Calculated properties

| Compound | Symmetry | Functional | Remark | Magnetic moment [μB/formula unit] |
|---|---|---|---|---|
| D03 Fe3Ga | - | DFT (PBEsol) | - | 5.94 |
| K2LiCrF6 | Fm-3m | PBE+U | other calculations of this phase find no net moment | 3.0 |